Simulation summary

| compound | symmetry | system | functional | remark | surface energy [J/m²] |
|---|---|---|---|---|---|
| (221) Al3O7PrSr surface | Cmm2, #35 | - | r2SCAN | - | 1.40 |
| (310) Cu2K4STe2 surface | C2/c, #15 | - | r2SCAN | - | 0.24 |
| (110) BeS2Zn surface | Pmn2_1, #31 | 9.7 Å film | rev-vdW-DF2+U | doubtful: it includes the strain energy of another functional's geometry | 1.28 |
| ScNbO4 | I-4m2 | (112) surface | r2SCAN | - | 1.03 |